DFT results

## Y2NiN (yttrium nickel nitride) (Cmcm, #63)
r2SCAN meta-GGA results
volume of the conventional unit cell (Z = 4): 275.2 Å³

## zinc-blende ZnS
WC results
volume of the conventional unit cell: 156.7 Å³
number of atoms in the cell: 8

## GaBP2 (P3m1, #156)
DFT (PBE) results
volume of the conventional unit cell: 65.10 Å³
number of formula units Z: 1

## Ga2AlNP2 (Imm2, #44)
PET-OMat-S (machine-learned potential) results
volume of the conventional unit cell: 205.5 Å³
number of formula units Z: 2